First-principles data

Formula, Space group, Method, Result
monoclinic Nb₂Se₃, P2₁/m, PBEsol, unit cell volume 194.5 Å³; number of formula units Z 2
monoclinic KCuPO₄·H₂O, P2₁/c, r²SCAN, unit cell volume (Z = 4) 476.8 Å³; volume per atom 11.92 Å³